{"formula": "MoCr3B4", "sg": "Imm2", "xc": "r²SCAN", "EFG tensor eigenvalue Vzz for Mo [×10²¹ V/m²]": -1.55, "EFG asymmetry parameter η at the Mo site": 0.03, "magnitude of the Mo quadrupole coupling constant [MHz]": 0.822, "frequency of the uppermost Mo NQR line [MHz]": 0.247}
{"formula": "Gd₃(BO₃)₂F₃", "sg": "C2/c", "xc": "r²SCAN", "bulk elastic modulus [GPa]": 137}
{"formula": "Ca₂YNbO₆", "sg": "P2₁/c", "xc": "r²SCAN", "upper limit of the phonon spectrum [1/cm]": 768, "mean vibrational frequency [1/cm]": 322, "Debye characteristic temperature from the first moment of the phonon spectrum [K]": 618, "largest phonon band gap [1/cm]": 122, "ZPVE [meV atom⁻¹]": 59.9, "specific heat capacity at constant volume cV (T = 298 K) [J g⁻¹ K⁻¹]": 0.558}
{"formula": "Fe₃(SO₄)₂(OH)₅·2H₂O", "sg": "P1", "xc": "r2SCAN+U+rVV10", "single-crystal elastic constant C11 [GPa]": 100, "single-crystal elastic constant C12 [GPa]": 28.8, "single-crystal elastic constant C13 [GPa]": 28.8, "single-crystal elastic constant C22 [GPa]": 118, "single-crystal elastic constant C23 [GPa]": 28.2, "single-crystal elastic constant C33 [GPa]": 110}